Calculated properties

formula; symmetry; functional; result
RuIrGaAl; P4mm; DFT-PBEsol; "volume of the conventional unit cell 53.67 Å³; number of formula units Z 1"
Sr2LaNi4Ga2; C2/m; DFT-r2SCAN; "volume of the conventional unit cell (18 atoms) 370.6 Å³; volume per atom 20.59 Å³"
Rb2NaCaF6; Fm-3m; DFT-PBEsol; volume of the conventional unit cell (40 atoms) 695.7 Å³
YBi2O4Cl; P4/mmm; MACE-MPA-0 (machine-learned potential); volume of the conventional unit cell (8 atoms) 138.9 Å³